crystal, symmetry, method, remark, result
CuAu-ordered copper aluminum sulfide, -, r²SCAN, signs depend on the cell's orientation, SHG coefficient d31 7.55 pm/V
triclinic GaSiO₃, P1, r2SCAN+rVV10, -, bulk modulus 31 GPa